{"formula": "LiAsF6", "sg": "Fm-3m", "xc": "PBE0", "computed VBM–CBM gap [eV]": 8.76}